First-principles data

At the PET-OMAD-S (machine-learned potential) level, HfAuIn (Cmcm) shows a unit cell volume of 252.9 Å³, a number of atoms in the cell of 12 and a volume per atom of 21.08 Å³.
At the PET-OMat-S (machine-learned potential) level, W6PtCu (Pm-3) shows a cell volume V of 125.1 Å³ and a number of formula units Z of 1.
At the r2SCAN level, Ni3W7O20 (C2/m) shows a volume of the unit cell of 644.4 Å³ and a number of formula units Z of 2.
At the r²SCAN+U level, ZnMn4O5 (P3m1, no. 156) shows a conventional cell volume of 261.2 Å³ and a number of atoms in the cell of 20.
According to MACE-MPA-0 (machine-learned potential), Fe2Co2Pd3 (R3m) has a cell volume V (hexagonal axes, 21 atoms) of 282.6 Å³.
According to HSE06+D3, Cs6As2Se7 (P-1, no. 2) has a unit cell volume (Z = 2) of 1109 Å³.
According to LDA, CsClF6 (R-3, no. 148) has a unit cell volume (hexagonal axes) of 363.0 Å³ and a number of atoms in the cell of 24.
At the PBEsol+D3 level, Li2MgZnH6 (R3, no. 146) shows a unit cell volume (hexagonal axes) of 256.3 Å³ and a number of formula units Z of 3.